Computed values

We ran HSE06 on orthorhombic copper cadmium tin selenide (Pmm2) (remark: doubtful: it includes the strain energy of another functional's geometry) and found that its formation energy is -0.45 eV/atom. We ran PBEsol on KNaCa2Br6 (R3) (on the lattice of KNaSr2Br6) and found that its lowest optical phonon at the zone centre (negative if imaginary) is 38.37 cm⁻¹. When monoclinic B3F2LiNd6O13 (C2/c) is calculated with r2SCAN (remark: 4f levels left out), the calculated least direct gap is 4.90 eV. When tetragonal lithium disulfide (P4_2/mnm) is calculated with r2SCAN, the distance to the next valence band is 0.00 eV. We ran r²SCANh on GdZn6Sn5Sb2As9S (P1) and found that its calculated band gap is 0.45 eV. We ran BLYP+D4 on orthorhombic Be2STe3Zn2 (Pmm2) and found that its electron effective mass is 0.25 m_e. We ran HSE06 on a S atom occupying a F lattice site in orthorhombic lithium hydrazinium fluoroberyllate (Pna2_1) (Wyckoff site 4a, x = 0.2, y = 0.89, z = 0.8) and found that its transition level above valence band (+1/-1) is 3.20 eV and its transition level below conduction band (+1/-1) is 4.33 eV. We ran rev-vdW-DF2 on a sheet of InSbS (Cm) (1 layer) and found that its cleavage energy is 0.64 J/m2. We ran r²SCAN+rVV10 on a Ti2AlC(0001)/orthorhombic BiVO4(010) stack (remark: this method failed a lab check: work of separation) and found that its work of separation is 3.77 J/m². When tetragonal CNZr4 (I4_1md) is calculated with HSE06, the density of states within about 0.4 eV of the Fermi level is 0.433 states/eV per atom. We ran PBEsol on orthorhombic MoSiW2 (Ama2) (remark: without LO-TO splitting) and found that its highest zone-center phonon is 334 cm-1. When monoclinic Mn2PdTe4 (C2/m) is calculated with r2SCAN, the elastic constant (C44) is 21.9 GPa, the elastic constant (C55) is 17.4 GPa, the elastic constant (C66) is 13.4 GPa, the elastic constant (C15) is -6.8 GPa, the elastic constant (C25) is 6.4 GPa and the elastic constant (C35) is 2.2 GPa. We ran PBEsol on tetragonal Al4As3GaP2 (I-4m2) and found that its lowest optical phonon at the zone centre (negative if imaginary) is 71.71 cm⁻¹. We ran r²SCAN+rVV10 shifted to the HSE06 gap on monoclinic CsRbS2SnTe (C2/m) and found that its refractive index at 589 nm (along b) is 2.05, its refractive index at 589 nm (at 48° from a) is 2.19 and its refractive index at 589 nm (at 11° from c) is 2.42. When BeHg2Zn2Se5 (I-4m2) (+2.4% uniaxial strain along [100], other dimensions held) is calculated with PBEsol, the lowest optical phonon at the zone centre (negative if imaginary) is 25.14 cm⁻¹. When the (0001) surface of Ti4GeB4N (R3m) is calculated with r2SCAN, the surface energy is 2.53 J/m2.